formula; symmetry; functional; result
SiO₂(101) [P4₁2₁2] on rhombohedral Al₂O₃(0001), coincidence cell 2; -; r2SCAN+rVV10; "work of separation W_sep 2.60 J/m²; shortest interfacial contact distance 1.59 Å; interface dipole barrier 2.66 eV"
hexagonal Mo₃C₂H; #187; r2SCAN meta-GGA; "ρ 8.83 g/cm3; ΔE vs. competing phases 55 meV atom⁻¹; cohesive energy 5.85 eV/atom; total density of states (TDOS) at EF 0.33 per eV per atom"
tetragonal Zr₅AlSb₂; #140; r2SCAN meta-GGA; "C_abs/V of a small sphere in water (400–700 nm) 17 μm²/μm³; C_abs/V of a small sphere in water (700–1350 nm) 6.1 μm²/μm³"
monoclinic K₂ZrCl₄F₂; #12; r2SCAN+rVV10; "shortest Zr–F distance 1.98 Å; shortest Zr–Cl distance 2.49 Å; shortest K–F distance 2.68 Å"